Calculated properties

With DFT-r2SCAN, we obtain for Al2Ir2Mn3Ti (space group No. 115) a volume of the conventional unit cell of 113.0 Å³ and a number of formula units Z of 1.
Calculations on Cd2Cu2Ba2O5 (space group No. 12) with DFT-HSE06 yield a volume of the conventional unit cell (Z = 2) of 340.0 Å³.
With HISS, we obtain for Pb5S2Se2Te (space group R3m) a volume of the conventional unit cell (hexagonal axes) of 867.2 Å³, a number of formula units Z of 3 and a volume per atom of 28.91 Å³.
Calculations on Tl2BaS2 (space group No. 166) with rev-vdW-DF2 yield a volume of the conventional unit cell (hexagonal axes, Z = 3) of 469.5 Å³.